Calculations on tetragonal TaTiSi2Sb2 [P4mm, tetragonal] with r2SCAN yield a product of resistivity and electron mean free path along the least favourable axis of 55.8 ×10⁻¹⁶ Ω m².

With MACE-MPA-0 (machine-learned potential), we obtain for BaLaHf2O6 [P4/mmm] a lowest ω_opt(Γ) (< 0 if imaginary) of -76.56 1/cm.